Within r2SCAN meta-GGA, NiTa8C4S8 [R-3m] is found to have a density of 9.35 g cm⁻³. amorphous Al2O3-ZnO-In2O3 (molar ratio 28.9:51.9:19.3) was studied in r2SCAN+rVV10 (remark: a learned potential made the glass), where its density equals 5.098 g cm⁻³, its E equals 117.837 GPa, its mean cation coordination number equals 4.663, its average nearest-neighbor bond length equals 1.970 angstrom and its ΔEf equals -2.315 eV/atom. Within r2SCAN meta-GGA, Y2In3N5 [R3m] is found to have a density of 5.87 g cm⁻³, a formation energy ΔEcp relative to the most competing phases of 331 meV atom⁻¹, an E_coh per atom of 4.45 eV/atom and a DOS(EF) of 0.10 per eV per atom. Within DFT (PBEsol), Heusler MgNi2In [Fm-3m] is found to have a density of 7.52 g cm⁻³, a formation energy ΔEcp relative to the most competing phases of 14 meV atom⁻¹ and a DOS(EF) of 0.57 per eV per atom.